Calculated properties

Zr2Nb4Ga3C3 (C2/c); r2SCAN; field gradient Vzz (Zr): 1.94 ×10²¹ V/m²; field gradient's asymmetry (Zr): 0.65; quadrupole coupling size (Zr): 8.25 MHz; highest NQR line (Zr): 2.31 MHz
K8SrPo6 (I-42m); r2SCAN+rVV10; field gradient Vzz (K): 0.67 ×10²¹ V/m²; field gradient's asymmetry (K): 0.71; quadrupole coupling size (K): 0.977 MHz; highest NQR line (K): 0.528 MHz; field gradient Vzz (Sr): 5.03 ×10²¹ V/m²; field gradient's asymmetry (Sr): 0.00
RhBa4 (Cmce); r2SCAN+rVV10; field gradient Vzz (Rh): 3.92 ×10²¹ V/m²; field gradient's asymmetry (Rh): 0.08
Na2Au3TlAs2 (R-3m); r2SCAN; field gradient Vzz (Na): 0.01 ×10²¹ V/m²; field gradient's asymmetry (Tl): 0.00; field gradient's asymmetry (As): 0.00
Al3W2Ti4C3 (C2/c); r2SCAN; field gradient Vzz (W): 5.55 ×10²¹ V/m²; field gradient's asymmetry (W): 0.42
Ga2HgBaCl8 (R-3); r2SCAN+rVV10; field gradient Vzz (Ba): 1.30 ×10²¹ V/m²; field gradient's asymmetry (Ba): 0.00; quadrupole coupling size (Ba): 7.42 MHz; highest NQR line (Ba): 3.71 MHz; field gradient Vzz (Ga): -5.76 ×10²¹ V/m²; field gradient's asymmetry (Ga): 0.00
NiTa2Te7 (C2/m); r2SCAN+rVV10; field gradient Vzz (Ni): -3.99 ×10²¹ V/m²; field gradient's asymmetry (Ni): 0.34; quadrupole coupling size (Ni): 15.6 MHz; highest NQR line (Ni): 7.97 MHz
HfFr2Te3O12 (R-3m); r2SCAN; field gradient Vzz (Te): -18.1 ×10²¹ V/m²; field gradient's asymmetry (Te): 0.31